{"compound": "ZrSe3(001) on a CaUO4(11-20) substrate", "method": "r2SCAN+rVV10", "ideal work of separation [J/m^2]": 0.44, "shortest interatomic distance across the interface [angstrom]": 3.16, "interfacial dipole [eV]": -0.14}
{"compound": "interface between La(001) and Hf-terminated orthorhombic perovskite-type SrHfO3(010)", "method": "r2SCAN+rVV10", "remark": "this method failed a lab check: a work of adhesion's change between two substrates", "ideal work of separation [J/m^2]": 1.84, "adhesion work (no more than twice the surface energy of the metal) [J/m^2]": 1.68, "Young–Dupré contact angle [degrees]": 0}